Simulation summary

[r2SCAN+rVV10] tetragonal BiOI [P4/nmm]: unit cell volume = 147.1 Å³, number of formula units Z = 2, volume per atom = 24.52 Å³
[r²SCAN] ordered La3Mg0.5Zn1.5 [No. 11]: unit cell volume = 580.2 Å³, number of atoms in the cell = 20
[GGA-PBEsol] Be1 Cu2 S4 Zr1 [No. 40]: unit cell volume (Z = 4) = 551.2 Å³
[r²SCAN] Ba1 Ca1 O7 V2 [No. 5]: unit cell volume (Z = 2) = 357.3 Å³
[GGA-PBEsol] Cl1 N2 Sr2 [No. 15]: unit cell volume (20 atoms) = 384.8 Å³
[r²SCAN] GdVO4 [I41/a]: unit cell volume (Z = 4) = 292.3 Å³
[DFT-LDA] Ba1 Mg2 Sb2 [No. 164]: unit cell volume (5 atoms) = 152.8 Å³, volume per atom = 30.56 Å³
[PBE+D3(BJ)] Bi1 Cl4 Na1 [No. 12]: unit cell volume (12 atoms) = 337.1 Å³
[r2SCAN+rVV10] Ba3 Pb1 Te4 [No. 47]: unit cell volume (8 atoms) = 328.1 Å³
[r2SCAN+U] Fe1 Li3 O5 Pd1 [No. 12]: unit cell volume = 365.6 Å³, number of atoms in the cell = 40
[GGA-PBEsol] Ag1 Ni2 Sn1 [No. 225]: unit cell volume = 225.4 Å³, number of formula units Z = 4, volume per atom = 14.09 Å³
[DFT-LDA] Mg5 O6 V1 [No. 12]: unit cell volume (Z = 2) = 220.9 Å³